thallous iodide (TlI) [Fm3̄m, #225]; PBE; unit-cell volume (Z = 4): 361.3 Å³
Mg₂Ir₃Zn [P6₃/mmc, #194]; PBEsol; cell volume V: 189.8 Å³; number of formula units Z: 2
YAg₆Al₂ [P4/mmm, #123]; r2SCAN; unit cell volume (Z = 1): 168.8 Å³
Zr5Pb3As [P63/mcm]; r2SCAN; cell volume (Z = 2): 400.5 Å³; volume per atom: 22.25 Å³
Y₂RhAgAl₄ [Amm2, #38]; MS0; cell volume: 306.1 Å³; number of atoms in the cell: 16; volume per atom: 19.13 Å³
NaCuMnTe₂ [P6̄m2, #187]; r2SCAN; unit-cell volume: 259.0 Å³; number of atoms in the cell: 10
La₄AsPI₄ [C2/m, #12]; HSE06+D3(BJ); unit cell volume (Z = 2): 675.0 Å³; volume per atom: 33.75 Å³
Cs₂PdBr₃Cl [Amm2, #38]; LC-ωPBE; volume of the conventional unit cell (14 atoms): 586.5 Å³
KLaNb₂O₆ [P4/mmm, #123]; PBE; unit cell volume: 133.4 Å³; number of atoms in the cell: 10
AgVAs₂O₇ [P1̄, #2]; PBE+U; unit cell volume (Z = 2): 295.9 Å³
Li5H4F [C2/m]; SevenNet-l3i5 (machine-learned potential); unit cell volume (Z = 2): 161.3 Å³; volume per atom: 8.063 Å³
GaAlSe₃ [Cmc2₁, #36]; r2SCAN+D3(BJ); unit-cell volume: 464.7 Å³; number of formula units Z: 4
post-spinel NaRu₂O₄; r2SCAN; volume of the conventional unit cell (28 atoms): 297.4 Å³
TbPO4 [P21/c]; r2SCAN; unit cell volume: 273.8 Å³; number of formula units Z: 4
aluminum molybdate (Al₂Mo₃O₁₂) [Ia3̄d, #230]; r2SCAN; cell volume V (Z = 8): 1905 Å³; volume per atom: 14.01 Å³
δ1-molybdenum mononitride; r2SCAN+D3(BJ); unit cell volume: 20.03 Å³; number of formula units Z: 1; volume per atom: 10.02 Å³
PdGeSe₃ [C2/m, #12]; r2SCAN+rVV10; volume of the unit cell (20 atoms): 489.0 Å³
GaVF6 [R-3]; r2SCAN+rVV10; unit-cell volume (hexagonal axes, 24 atoms): 277.0 Å³
CdHg4Se5 [I-4]; r2SCAN; unit cell volume: 590.6 Å³; number of atoms in the cell: 20; volume per atom: 29.53 Å³
B2 YIr [Pm3̄m, #221]; PBEsol; unit cell volume (2 atoms): 38.68 Å³; volume per atom: 19.34 Å³
CaRhIn2 [Cmcm]; r2SCAN; volume of the conventional unit cell (Z = 4): 355.4 Å³; volume per atom: 22.21 Å³
CuSbS2 [Amm2]; PBE+D3; conventional cell volume (Z = 2): 153.0 Å³
TaTeF2 [P4/mmm]; WC; cell volume V: 87.05 Å³; number of formula units Z: 1
Al₂GaBAs₄ [Pmm2, #25]; HSE06; unit-cell volume: 163.0 Å³; number of atoms in the cell: 8